First-principles data

Q: What does MACE-MPA-0 (machine-learned potential) give for Au2ZnSnO4 [P-3m1]?
A: The unit-cell volume is 116.5 Å³ and the number of atoms in the cell is 8.

Task: estimate the DFT (r2SCAN) result for Mo2WPt6Cu3 [Cmmm].
Answer: unit-cell volume 343.4 Å³ and number of atoms in the cell 24